DFT (PBEsol) predicts that monoclinic CdSnO3 (cadmium metastannate) [C2/m] has a volume of the conventional unit cell of 274.3 Å³ and a number of formula units Z of 4.

DFT (PBEsol) gives cubic CaIn3 [Pm-3m] a volume of the conventional unit cell (4 atoms) of 99.68 Å³.

r²SCAN+U predicts that monoclinic Gd2MoO6 has a volume of the conventional unit cell (Z = 8) of 951.8 Å³.

r2SCAN meta-GGA predicts that tetragonal Sr5Al [P4/mmm] has a volume of the conventional unit cell (Z = 1) of 282.8 Å³ and a volume per atom of 47.14 Å³.